Computed values

Crystal & Space group & Case & Functional & Result \\
\hline
barium metatantalate (BaTa2O6) & Fm$\bar{3}$m & - & PET-MAD, quasi-harmonic to first order, at constant pressure (on a structure that the potential relaxed and DFT didn't) & heat capacity at constant pressure at 300 K by a learned potential 183.6 J/(mol K) \\
Lu$_{3}$YMg$_{2}$B$_{4}$ & P$\bar{3}$m1 & element: Y & PBEsol, harmonic, at constant volume & harmonic heat capacity at 298 K by PBEsol 202 J/(mol K) \\
Na$_{2}$BeN$_{4}$ & Aea2 & - & a learned potential, harmonic, at constant volume, on a structure that the potential relaxed and DFT didn't & harmonic heat capacity at 298 K by a learned potential 121.1 J/(mol K) \\
Zr$_{3}$Nb$_{2}$Si$_{3}$C & P6$_{3}$/mcm & - & PBEsol, harmonic, at constant volume & harmonic heat capacity at 298 K by PBEsol 191.7 J/(mol K) \\